Calculated properties

Task: estimate the r2SCAN meta-GGA result for orthorhombic PtRhSiAs (Pmn2_1, no. 31).
Answer: volume of the unit cell (8 atoms) 122.9 Å³

Q: What does r2SCAN meta-GGA give for orthorhombic NiFe3 (Cmmm, no. 65)?
A: The volume of the conventional unit cell is 91.92 Å³ and the number of formula units Z is 2.

Task: estimate the r2SCAN+rVV10 result for monoclinic PuBaCl4 (C2/c, no. 15).
Answer: conventional cell volume 686.4 Å³ and number of formula units Z 4

Q: What does PET-OMat-S (machine-learned potential) give for monoclinic RuPdSi2 (P2_1/m, no. 11)?
A: The volume of the unit cell is 114.2 Å³ and the number of formula units Z is 2.